Simulation summary

At the r2SCAN+U level, PuAgSr2O6 in C2/m, no. 12 shows a field gradient Vzz (Ag) of 4.55 ×10²¹ V/m², a field gradient's asymmetry (Ag) of 0.85, a field gradient Vzz (Sr) of -5.58 ×10²¹ V/m², a field gradient's asymmetry (Sr) of 0.56, a quadrupole coupling size (Sr) of 41.2 MHz and a highest NQR line (Sr) of 6.68 MHz.